{"formula": "MnGe(BO3)2", "sg": "R-3, rhombohedral", "xc": "r2SCAN+U", "convex hull distance ΔE_hull [meV atom⁻¹]": 0.0, "density [g/cm³]": 4.42}
{"formula": "NdNpO4", "sg": "R-3m, rhombohedral", "xc": "DFT (r2SCAN)", "remark": "4f levels left out", "convex hull distance ΔE_hull [meV atom⁻¹]": 0.0, "density [g/cm³]": 9.14, "net magnetisation without the 4f contribution [μB per formula unit]": 2}
{"formula": "C7H10O5", "sg": "P21, monoclinic", "xc": "r2SCAN+rVV10", "convex hull distance ΔE_hull [meV atom⁻¹]": 227, "atomisation energy per atom [eV atom⁻¹]": 4.66, "density [g/cm³]": 1.65}
{"formula": "Ba2ThUS6", "sg": "P21/c, monoclinic", "xc": "r2SCAN+rVV10", "convex hull distance ΔE_hull [meV atom⁻¹]": 37, "atomisation energy per atom [eV atom⁻¹]": 5.77, "density [g/cm³]": 5.39, "ΔHf (incl. SOC) [eV atom⁻¹]": -2.242}
{"formula": "Cs2BeSnTe4", "sg": "Fddd, orthorhombic", "xc": "r2SCAN+rVV10", "convex hull distance ΔE_hull [meV atom⁻¹]": 43, "atomisation energy per atom [eV atom⁻¹]": 3.10, "density [g/cm³]": 4.65, "ΔHf (incl. SOC) [eV atom⁻¹]": -0.729}
{"formula": "Na3TaSeS3", "sg": "R3m, rhombohedral", "xc": "r2SCAN+rVV10", "convex hull distance ΔE_hull [meV atom⁻¹]": 109, "atomisation energy per atom [eV atom⁻¹]": 4.14, "density [g/cm³]": 2.16, "ΔHf (incl. SOC) [eV atom⁻¹]": -1.185}
{"formula": "Ca4Sb6O19", "sg": "I23, cubic", "xc": "DFT (r2SCAN)", "convex hull distance ΔE_hull [meV atom⁻¹]": 73, "atomisation energy per atom [eV atom⁻¹]": 4.78, "density [g/cm³]": 5.02, "ΔHf (incl. SOC) [eV atom⁻¹]": -2.099}
{"formula": "Zn4MnTe5", "sg": "I-4, tetragonal", "xc": "r2SCAN+rVV10", "convex hull distance ΔE_hull [meV atom⁻¹]": 13, "atomisation energy per atom [eV atom⁻¹]": 2.80, "density [g/cm³]": 5.52, "ΔHf (incl. SOC) [eV atom⁻¹]": -0.519}
{"formula": "C16H17ClN4OS", "sg": "P-1", "xc": "r2SCAN+rVV10", "convex hull distance ΔE_hull [meV atom⁻¹]": 247, "atomisation energy per atom [eV atom⁻¹]": 4.82, "density [g/cm³]": 1.41}
{"formula": "RbScP2S7", "sg": "C2", "xc": "r2SCAN+rVV10", "convex hull distance ΔE_hull [meV atom⁻¹]": 0.0, "atomisation energy per atom [eV atom⁻¹]": 4.06, "density [g/cm³]": 2.54}
{"formula": "FePdTeO6", "sg": "P42nm, tetragonal", "xc": "DFT (r2SCAN)", "convex hull distance ΔE_hull [meV atom⁻¹]": 19, "atomisation energy per atom [eV atom⁻¹]": 4.16, "density [g/cm³]": 6.39, "ΔHf (incl. SOC) [eV atom⁻¹]": -1.036}
{"formula": "Bi2(CO3)3", "sg": "I213, cubic", "xc": "DFT (r2SCAN)", "convex hull distance ΔE_hull [meV atom⁻¹]": 0.0, "atomisation energy per atom [eV atom⁻¹]": 5.21, "density [g/cm³]": 4.75, "ΔHf (incl. SOC) [eV atom⁻¹]": -1.348}
{"formula": "Pb3TiO6", "sg": "Cmc21", "xc": "DFT (r2SCAN)", "convex hull distance ΔE_hull [meV atom⁻¹]": 105, "atomisation energy per atom [eV atom⁻¹]": 4.74, "density [g/cm³]": 8.21, "ΔHf (incl. SOC) [eV atom⁻¹]": -1.631}
{"formula": "C14H14N4O3", "sg": "P-1, triclinic", "xc": "r2SCAN+rVV10", "convex hull distance ΔE_hull [meV atom⁻¹]": 351, "atomisation energy per atom [eV atom⁻¹]": 4.87, "density [g/cm³]": 1.49}
{"formula": "BiPdTeO6", "sg": "P-31c, trigonal", "xc": "DFT (r2SCAN)", "convex hull distance ΔE_hull [meV atom⁻¹]": 7, "atomisation energy per atom [eV atom⁻¹]": 3.83, "density [g/cm³]": 7.42, "ΔHf (incl. SOC) [eV atom⁻¹]": -0.907}
{"formula": "Mg3Co2O7", "sg": "Cmc21, orthorhombic", "xc": "r2SCAN+U", "convex hull distance ΔE_hull [meV atom⁻¹]": 137, "density [g/cm³]": 4.57}
{"formula": "BaMg2Hf2O7", "sg": "I4/mmm", "xc": "DFT (r2SCAN)", "convex hull distance ΔE_hull [meV atom⁻¹]": 54, "atomisation energy per atom [eV atom⁻¹]": 6.58, "density [g/cm³]": 7.16, "ΔHf (incl. SOC) [eV atom⁻¹]": -3.409}
{"formula": "TlAlSiO4", "sg": "Pnma, orthorhombic", "xc": "DFT (r2SCAN)", "convex hull distance ΔE_hull [meV atom⁻¹]": 0.0, "atomisation energy per atom [eV atom⁻¹]": 5.81, "density [g/cm³]": 5.10, "ΔHf (incl. SOC) [eV atom⁻¹]": -2.686}
{"formula": "CsKFe2Br8", "sg": "P-1, triclinic", "xc": "r2SCAN+U+rVV10", "convex hull distance ΔE_hull [meV atom⁻¹]": 36, "density [g/cm³]": 3.45}
{"formula": "Cs2KMg2H7", "sg": "I4/mmm, tetragonal", "xc": "DFT (r2SCAN)", "convex hull distance ΔE_hull [meV atom⁻¹]": 15, "atomisation energy per atom [eV atom⁻¹]": 2.16, "density [g/cm³]": 3.02}
{"formula": "CdP4O11", "sg": "P-1", "xc": "DFT (r2SCAN)", "convex hull distance ΔE_hull [meV atom⁻¹]": 0.0, "atomisation energy per atom [eV atom⁻¹]": 5.03, "density [g/cm³]": 3.16}
{"formula": "C18H14Cl2OTi", "sg": "P-1, triclinic", "xc": "r2SCAN+rVV10", "convex hull distance ΔE_hull [meV atom⁻¹]": 168, "atomisation energy per atom [eV atom⁻¹]": 5.28, "density [g/cm³]": 1.57}
{"formula": "Ba2CaWN4", "sg": "Pbca, orthorhombic", "xc": "DFT (r2SCAN)", "convex hull distance ΔE_hull [meV atom⁻¹]": 0.0, "atomisation energy per atom [eV atom⁻¹]": 5.37, "density [g/cm³]": 5.93, "ΔHf (incl. SOC) [eV atom⁻¹]": -1.206}
{"formula": "Na2BaMg(PO4)2", "sg": "P-3, trigonal", "xc": "DFT (r2SCAN)", "convex hull distance ΔE_hull [meV atom⁻¹]": 0.0, "atomisation energy per atom [eV atom⁻¹]": 5.34, "density [g/cm³]": 3.90}